Task: estimate the SCAN result for C3 Si5 (I-42m, no. 121) (+3% strain along [001], no Poisson relaxation).
Answer: calculated direct band gap 0.525 eV

Task: estimate the r2SCAN meta-GGA result for B2 CoGa (Pm-3m, no. 221).
Answer: D_calc 9.17 g/cm^3, atomisation energy per atom 3.97 eV per atom and electronic DOS g(EF) 0.313 per eV per atom

Q: What does r2SCAN meta-GGA give for Ga5 Hf1 La3 O14 (P321, no. 150)?
A: The compression modulus is 136 GPa.

Task: estimate the r²SCAN + SOC result for positive charge carriers (holes) in Er1 Rb1 S2 (R-3m, no. 166).
Answer: (S²σ/τ)_max at T = 300 K 7.8 ×10¹⁰ W/(m K² s), (S²σ/τ)_max at T = 600 K 20 ×10¹⁰ W/(m K² s) and (S²σ/τ)_max at T = 900 K 38 ×10¹⁰ W/(m K² s)